{"formula": "ordered AlAs0.25Sb0.75", "sg": "Cmmm", "xc": "DFT-LDA", "unit cell volume [Å³]": 326.0, "number of atoms in the cell": 16}
{"formula": "LiBa7Ca8O32", "sg": "P1", "xc": "PBE0", "unit cell volume [Å³]": 706.6, "number of atoms in the cell": 48}
{"formula": "SnTa3", "sg": "P63/mmc", "xc": "DFT (PBE)", "cell volume V (8 atoms) [Å³]": 153.8, "volume per atom [Å³]": 19.22}
{"formula": "IrFe7", "sg": "I4/mmm", "xc": "MACE-MPA-0 (machine-learned potential)", "unit cell volume (Z = 2) [Å³]": 198.1, "volume per atom [Å³]": 12.38}
{"formula": "ordered In0.25Al0.5Ga0.25As0.25Sb0.75", "sg": "Pm", "xc": "r2SCAN meta-GGA", "unit cell volume (8 atoms) [Å³]": 231.4}
{"formula": "CaGeSeO6", "sg": "P312", "xc": "MACE-MPA-0 (machine-learned potential)", "unit cell volume [Å³]": 108.8, "number of atoms in the cell": 9}
{"formula": "Pd2CuF6", "sg": "P21/c", "xc": "r2SCAN+rVV10", "unit-cell volume [Å³]": 231.8, "number of atoms in the cell": 18}
{"formula": "ordered Mg0.2Cd0.8Se0.4Te0.6", "sg": "Cm", "xc": "HSE06 hybrid DFT", "volume of the unit cell [Å³]": 645.5, "number of atoms in the cell": 20}
{"formula": "Ti2HfTe6", "sg": "P-31m", "xc": "r2SCAN+D3(BJ)", "conventional cell volume (9 atoms) [Å³]": 254.6, "volume per atom [Å³]": 28.28}
{"formula": "ZnCuBS3", "sg": "Cc", "xc": "r2SCAN meta-GGA", "unit cell volume [Å³]": 379.2, "number of atoms in the cell": 24, "volume per atom [Å³]": 15.80}
{"formula": "CaIn2S3O", "sg": "Cm", "xc": "HSE06 hybrid DFT", "volume of the conventional unit cell (Z = 2) [Å³]": 296.9}
{"formula": "MnK6Se4", "sg": "P63mc", "xc": "r2SCAN+rVV10", "unit cell volume [Å³]": 707.1, "number of atoms in the cell": 22}
{"formula": "hafnium trisulfide (HfS3)", "sg": "P21/m", "xc": "DFT-LDA", "cell volume (Z = 2) [Å³]": 153.1}
{"formula": "orthorhombic tridymite (SiO2)", "sg": "C2221", "xc": "rigid-ion Morse (force field)", "unit cell volume [Å³]": 364.8, "number of formula units Z": 8}
{"formula": "GaSe2", "sg": "P-1", "xc": "HSE06+D3", "unit cell volume (6 atoms) [Å³]": 145.2}
{"formula": "ScZr2N3", "sg": "P-3m1", "xc": "DFT (PBEsol)", "cell volume V (Z = 1) [Å³]": 69.42, "volume per atom [Å³]": 11.57}
{"formula": "W3Bi17O34", "sg": "P1", "xc": "r2SCAN meta-GGA", "unit cell volume (Z = 1) [Å³]": 873.2}
{"formula": "Ti2YN3", "sg": "I4/mmm", "xc": "DFT (PBEsol)", "unit cell volume [Å³]": 132.2, "number of atoms in the cell": 12, "volume per atom [Å³]": 11.01}
{"formula": "CrB-type calcium monosilicide", "sg": "Cmcm", "xc": "PBE+D3(BJ)", "conventional cell volume [Å³]": 182.3, "number of atoms in the cell": 8}
{"formula": "Co5Al4Si", "sg": "P4/mmm", "xc": "r2SCAN meta-GGA", "cell volume (Z = 1) [Å³]": 111.3}
{"formula": "rhombohedral antimony telluride", "xc": "r2SCAN+rVV10", "cell volume (hexagonal axes, Z = 3) [Å³]": 492.6}
{"formula": "RePt3", "sg": "R-3m", "xc": "r2SCAN meta-GGA", "unit cell volume (hexagonal axes, 12 atoms) [Å³]": 180.7}
{"formula": "Al2Se5", "sg": "I4/m", "xc": "r2SCAN+D3(BJ)-ATM", "unit cell volume (14 atoms) [Å³]": 341.9}
{"formula": "Zr2Fe", "sg": "I4/mcm", "xc": "vdW-DF3-opt2", "conventional cell volume (12 atoms) [Å³]": 218.5}